DFT results

Y2Si3O3N4 melilite (temperature: 600 K) was studied in r²SCAN, where its lattice thermal conductivity equals 2.6 W/(m K), its isotopically pure lattice thermal conductivity equals 2.6 W/(m K), its lattice thermal conductivity in 100 nm grains equals 2.3 W/(m K), its lattice thermal diffusivity equals 0.86 mm²/s, its isochoric heat capacity equals 3.05 MJ/(m³ K) and its heat capacity weighted anharmonic linewidth percent of frequency equals 4.7.
Al3AsTe3 (space group Cm) (temperature: 600 K) was studied in r2SCAN+rVV10, where its lattice thermal conductivity equals 3.5 W/(m K), its isotopically pure lattice thermal conductivity equals 3.6 W/(m K), its lattice thermal conductivity in 100 nm grains equals 2.7 W/(m K), its lattice thermal diffusivity equals 2.5 mm²/s, its isochoric heat capacity equals 1.41 MJ/(m³ K) and its heat capacity weighted anharmonic linewidth percent of frequency equals 1.4.